[vdW-DF3-opt2] hexagonal Nb4AlC3 (space group P63/mmc): cell volume = 206.2 Å³, number of formula units Z = 2
[r2SCAN+rVV10] tetragonal Al2SbAs (space group I-42d): unit cell volume = 412.2 Å³, number of formula units Z = 4, volume per atom = 25.76 Å³
[r2SCAN meta-GGA] trigonal BaSbBiO6 (space group P312): conventional cell volume (9 atoms) = 149.9 Å³, volume per atom = 16.65 Å³
[vdW-DF-C09] L11 PtAg (space group R-3m): cell volume V (hexagonal axes) = 94.59 Å³, number of atoms in the cell = 6
[B3LYP] CsCl-type YAu: volume of the unit cell (Z = 1) = 48.10 Å³
[PET-OMAD-S (machine-learned potential)] orthorhombic Y6Rh2AlIn5Ge4 (space group Amm2): cell volume V = 756.6 Å³, number of formula units Z = 2
[r2SCAN+rVV10] tetragonal RbAlF4 (space group I4/mcm): cell volume V = 1678 Å³, number of atoms in the cell = 120
[r2SCAN meta-GGA] Fe3Si (space group Fm-3m) (remark: doubtful): cell volume = 178.0 Å³, number of atoms in the cell = 16